Computed values

rhombohedral Mn3VSb2(PO4)6 [R3] | HSE06 | theoretical minimum direct energy gap 1.77 eV | theoretical band-gap energy (incl. SOC) 1.72 eV
orthorhombic ZnHf2O5 [Cmcm] | HSE06 | theoretical minimum direct energy gap 5.76 eV